DFT results

Task: estimate the PBEsol+SOC result for Ca4PtGa3 (space group Pmm2, orthorhombic).
Answer: electron phonon coupling lambda 0.40, three lowest branches share of lambda 34 %, superconducting temperature 0.18 K, superconducting temperature anisotropic 0.46 K, superconducting temperature by McMillan's formula 0.22 K and superconducting temperature by Allen and Dynes formula 0.23 K

Task: estimate the r2SCAN+U result for Li4Fe(As3O9)2·4H2O (space group P-1, triclinic).
Answer: formation energy -1.5 eV/atom

Q: What does r²SCAN give for Rb4PtO4 (space group C2/m, monoclinic)?
A: The sizes of spin moments (with spin-orbit coupling, Pt) is 0.59 μB.

Q: What does r²SCAN give for SrAuAl4Ge2 (space group R-3m, rhombohedral)?
A: The electrons per atom (filled shells, Au 5d) is 9.5, the band centre from the Fermi level (filled shells, Au 5d) is -6.39 eV, the electrons per atom (filled shells, Al 3p) is 2.1, the band centre from the Fermi level (filled shells, Al 3p) is -4.05 eV, the electrons per atom (filled shells, Ge 4s) is 1.4 and the band centre from the Fermi level (filled shells, Ge 4s) is -8.51 eV.

Task: estimate the r²SCAN result for Sr4Bi6O19 (space group I23, cubic).
Answer: formation energy -1.6 eV/atom

Q: What does r2SCAN+rVV10 give for K2YbCuCl6 (space group Fm-3m)?
A: The interband ε2 (0.5 eV) is 3.2, the interband ε2 (0.75 eV) is 0.25, the interband ε2 (1 eV) is 0.02, the interband ε2 (1.25 eV) is 0.12, the interband ε2 (1.5 eV) is 0.07 and the interband ε2 (2 eV) is 0.00.

Q: What does r²SCAN give for Sr2Cu6ZnAl (space group C2/m, monoclinic)?
A: The volume is 19 Å³/atom.

Q: What does HSE06 give for RbLi2YCl6 (space group R-3, rhombohedral) (shear strain of +3.6% between the [0001] and [1-100] directions)?
A: The mean distance to the nearest neighbour is 2.617 Å, the shortest distance from Cl to its first shell of neighbours is 2.531 Å and the longest distance from Cl to its first shell of neighbours is 2.713 Å.

Q: What does r2SCAN+U give for Sr2Co(OH)6 (space group P21/c, monoclinic) (remark: without LO-TO splitting)?
A: The highest zone-center phonon is 3706 cm-1.

Q: What does r²SCAN give for a (111)-oriented surface of holmium hexaboride (space group Pm-3m, cubic) (top layer 3 B, then Ho)?
A: The outer atoms move out from slab middle (B) is -0.11 Å.

Task: estimate the r²SCAN result for ZrZnGa2 (space group P4/mmm, tetragonal) (remark: without LO-TO splitting).
Answer: highest zone-center phonon 242 cm-1

Q: What does r²SCAN give for La3Pt3Zn (space group Cmcm, orthorhombic)?
A: The interband ε2 (3 eV) is 8.6 and the interband ε2 (5 eV) is 8.6.